Computed values

According to HSE06, C on O's site next to interstitial H in beta-Ga2O3 [C2/m] has a μ_spin(q = +3) of 0 Bohr magnetons, a μ_spin(q = +1) of 0 Bohr magnetons and a μ_spin(q = -1) of 0 Bohr magnetons.
According to HSE06, a carbon–lanthanum defect pair (C_O–La_Zr) in ordered Hf0.5Zr0.5O2 [Pc, No. 7] (an ordered alloy) (remark: the host may rearrange around C_O–La_Zr(+3)) has a μ_spin(q = +3) of 0 Bohr magnetons.